1. BiSbO4 (space group I4_1/a, no. 88): HISS electron effective mass m* 0.67 mₑ
2. scandium platinum bismuth antimonide Sc4Pt4BiSb3 (space group P-43m, no. 215): DFT-PBEsol electron effective mass m* 0.12 mₑ
3. NpIBrF (space group R3m, no. 160): r²SCAN+rVV10 electron effective mass m* 47.00 mₑ
4. PtSn2S5Se (space group Cm, no. 8): vdW-DF-C09 electron effective mass m* 0.74 mₑ
5. potassium mercury fluoride KHg2F8 (space group C2/m, no. 12): r²SCAN+rVV10 electron effective mass m* 21.00 mₑ
6. C14H8Se2 (space group Pbca, no. 61), P = 2 GPa: r²SCAN+D3(BJ) electron effective mass m* 1.73 mₑ
7. C19H12ClN3O (space group P-1, no. 2): r²SCAN+rVV10 electron effective mass m* 6.20 mₑ
8. titanium ruthenium palladium antimonide Ti2RuPdSb2 (space group I-42d, no. 122): DFT-r2SCAN electron effective mass m* 1.50 mₑ
9. silver palladium fluoride Ag2PdF8 (space group P2_1/c, no. 14): DFT-r2SCAN electron effective mass m* 3.10 mₑ
10. Al7P4Sb3 (space group R3, no. 146), biaxial ε∥ = -2%, (11-20) plane: SG4 electron effective mass m* 0.30 mₑ
11. gold tantalum sulfide AuTaS3 (space group Pnma, no. 62): DFT-r2SCAN electron effective mass m* 1.60 mₑ
12. Na2Tl2MnO6 (space group C2/m): DFT-r2SCAN electron effective mass m* 0.46 mₑ
13. C16H13Br2ClN2O3 (space group P21): r²SCAN+rVV10 electron effective mass m* 9.40 mₑ
14. MgSb2F8 (space group C2/m, no. 12): r²SCAN+D4+SOC (remark: doubtful) electron effective mass m* 1.58 mₑ
15. C11H14ClNO (space group P-1): r²SCAN+rVV10 electron effective mass m* 4.00 mₑ
16. PuTl2I2Br4 (space group Immm, no. 71): r²SCAN+rVV10 electron effective mass m* 15.00 mₑ
17. sodium bismuth fluoride NaBiF6 (space group R-3, no. 148): DFT-r2SCAN electron effective mass m* 1.40 mₑ
18. AgPCO (space group P21/m): r²SCAN+D3(BJ) electron effective mass m* 0.66 mₑ
19. Sn2Sb2Se5 (space group P-3m1, no. 164): r²SCAN+rVV10 electron effective mass m* 0.23 mₑ
20. potassium sodium thallium chloride K2Na3TlCl6 (space group C2/m, no. 12): r²SCAN+rVV10 electron effective mass m* 1.00 mₑ
21. C8H10N2O6 (space group P1), -1.2% uniaxial strain along [100]: r²SCAN+D3(BJ) (remark: doubtful) electron effective mass m* 5.43 mₑ
22. NbHfSrNaO6 (space group F-43m, no. 216), biaxial ε∥ = +2%, (001) plane: DFT-r2SCAN electron effective mass m* 0.55 mₑ
23. rubidium manganese iodide Rb2MnI4 (space group I4/mmm, no. 139): AK13 (remark: not the ground state) electron effective mass m* 1.35 mₑ
24. cadmium beryllium selenide CdBeSe2 (space group I-42d, no. 122): DFT-r2SCAN electron effective mass m* 0.20 mₑ
25. magnesium manganese chloride Mg5MnCl12 (space group C2/m, no. 12): r²SCAN+U+rVV10 electron effective mass m* 5.40 mₑ
26. lanthanum copper manganese oxide La2CuMnO6 (space group C2/m, no. 12): r²SCAN+U electron effective mass m* 0.97 mₑ
27. CsRbCa2Sb2 (space group P4mm): vdW-DF3-opt1 electron effective mass m* 0.22 mₑ
28. Cs4KF5 (space group I4/m): DFT-r2SCAN electron effective mass m* 0.45 mₑ
29. BaSrO4 (space group Pmmn), 2 + 2 superlattice: mBEEF electron effective mass m* 0.75 mₑ
30. gold zirconium fluoride AuZrF6 (space group P-1, no. 2): r²SCAN+rVV10 electron effective mass m* 32.00 mₑ
31. FeCuP2O7 (space group P1, no. 1): r²SCAN+U electron effective mass m* 6.70 mₑ
32. Bi4InAl3Rb4H4 (space group P3m1, no. 156): DFT-r2SCAN electron effective mass m* 0.06 mₑ